Calculated properties

With PBEsol, we obtain for HfMoTiO9 (space group No. 99) a conventional cell volume of 178.1 Å³ and a number of atoms in the cell of 12.